First-principles data

Ag2ZnSn (space group P4/mmm, no. 123)
functional: r²SCAN
average net Bader charge per Ag atom: -0.14 e
average net Bader charge per Zn atom: 0.20 e
average net Bader charge per Sn atom: 0.08 e

Na2SmBiSe4 (space group P2/m, no. 10)
functional: r2SCAN+rVV10
average net Bader charge per Na atom: 0.86 e
average net Bader charge per Sm atom: 1.88 e
average net Bader charge per Bi atom: 1.20 e
average net Bader charge per Se atom: -1.20 e

YScGaAl (space group F-43m, no. 216)
functional: r²SCAN
average net Bader charge per Y atom: 1.35 e
average net Bader charge per Sc atom: 1.34 e
average net Bader charge per Ga atom: -1.39 e
average net Bader charge per Al atom: -1.30 e

K2PbSnTe4 (space group I-42m, no. 121)
functional: r2SCAN+rVV10
average net Bader charge per K atom: 0.80 e
average net Bader charge per Pb atom: 0.73 e
average net Bader charge per Sn atom: 0.77 e
average net Bader charge per Te atom: -0.77 e

ZrCuAs2 (space group P4/nmm)
functional: r²SCAN
average net Bader charge per Zr atom: 1.66 e
average net Bader charge per Cu atom: 0.12 e
average net Bader charge per As atom: -0.89 e

EuIrAgH6 (space group F-43m)
functional: r²SCAN
average net Bader charge per Eu atom: 1.50 e
average net Bader charge per Ir atom: 0.00 e
average net Bader charge per Ag atom: 0.42 e
average net Bader charge per H atom: -0.32 e

Cs2LiYBr6 (space group Fm-3m, no. 225)
functional: r2SCAN+rVV10
average net Bader charge per Cs atom: 0.86 e
average net Bader charge per Li atom: 0.91 e
average net Bader charge per Y atom: 2.08 e
average net Bader charge per Br atom: -0.79 e

Mg2Ag4Zn3 (space group C2/m, no. 12)
functional: r²SCAN
average net Bader charge per Mg atom: 1.58 e
average net Bader charge per Ag atom: -0.76 e
average net Bader charge per Zn atom: -0.04 e

CuGaTiTe3 (space group P21/m)
functional: r2SCAN+rVV10
average net Bader charge per Cu atom: 0.13 e
average net Bader charge per Ga atom: 0.49 e
average net Bader charge per Ti atom: 1.48 e
average net Bader charge per Te atom: -0.70 e

C9H5N3S (space group P-1)
functional: r2SCAN+rVV10
average net Bader charge per C atom: 0.18 e
average net Bader charge per H atom: 0.12 e
average net Bader charge per N atom: -0.84 e
average net Bader charge per S atom: 0.28 e

Tl2CeGeSe4 (space group P2/m)
functional: r2SCAN+rVV10
average net Bader charge per Tl atom: 0.54 e
average net Bader charge per Ce atom: 1.80 e
average net Bader charge per Ge atom: 0.77 e
average net Bader charge per Se atom: -0.91 e

CsTlCu2I4 (space group I222, no. 23)
functional: r2SCAN+rVV10
average net Bader charge per Cs atom: 0.80 e
average net Bader charge per Tl atom: 0.62 e
average net Bader charge per Cu atom: 0.31 e
average net Bader charge per I atom: -0.51 e

C2H4N6O (space group Pnn2, no. 34)
functional: r2SCAN+rVV10
average net Bader charge per C atom: 1.60 e
average net Bader charge per H atom: 0.42 e
average net Bader charge per O atom: -1.24 e
average net Bader charge per N atom: -0.61 e

MgNiRuIn (space group F-43m, no. 216)
functional: r²SCAN
average net Bader charge per Mg atom: 1.59 e
average net Bader charge per Ni atom: -0.61 e
average net Bader charge per Ru atom: -1.20 e
average net Bader charge per In atom: 0.22 e

TiCuSiP (space group P4/nmm, no. 129)
functional: r²SCAN
average net Bader charge per Ti atom: 1.44 e
average net Bader charge per Cu atom: 0.16 e
average net Bader charge per Si atom: -0.50 e
average net Bader charge per P atom: -1.10 e

Zr2TaMo3 (space group R-3m, no. 166)
functional: r²SCAN
average net Bader charge per Zr atom: 1.39 e
average net Bader charge per Ta atom: -0.15 e
average net Bader charge per Mo atom: -0.87 e

Li(O2)4 (space group R-3m, no. 166)
functional: r2SCAN+rVV10
average net Bader charge per Li atom: 0.91 e
average net Bader charge per O atom: -0.11 e

Mg2RuIn (space group Imm2, no. 44)
functional: r²SCAN
average net Bader charge per Mg atom: 1.54 e
average net Bader charge per Ru atom: -2.19 e
average net Bader charge per In atom: -0.89 e

SrCoRuO5 (space group C2/c)
functional: r2SCAN+U
average net Bader charge per Sr atom: 1.66 e
average net Bader charge per Co atom: 1.61 e
average net Bader charge per Ru atom: 2.19 e
average net Bader charge per O atom: -1.09 e

Tl3SbBr6 (space group P21/c)
functional: r2SCAN+rVV10
average net Bader charge per Tl atom: 0.70 e
average net Bader charge per Sb atom: 1.43 e
average net Bader charge per Br atom: -0.59 e

Bi2ReO6 (space group Aea2, no. 41)
functional: r²SCAN
average net Bader charge per Bi atom: 2.00 e
average net Bader charge per Re atom: 2.89 e
average net Bader charge per O atom: -1.15 e

Sr2HfPt4Ga3 (space group P-4m2, no. 115)
functional: r²SCAN
average net Bader charge per Sr atom: 1.41 e
average net Bader charge per Hf atom: 1.64 e
average net Bader charge per Pt atom: -1.37 e
average net Bader charge per Ga atom: 0.34 e

Ba2FeCl6 (space group P21/c, no. 14)
functional: r2SCAN+U+rVV10
average net Bader charge per Ba atom: 1.62 e
average net Bader charge per Fe atom: 1.35 e
average net Bader charge per Cl atom: -0.77 e

TaV5Pt2 (space group P-4m2)
functional: r²SCAN
average net Bader charge per Ta atom: 0.71 e
average net Bader charge per V atom: 0.77 e
average net Bader charge per Pt atom: -2.28 e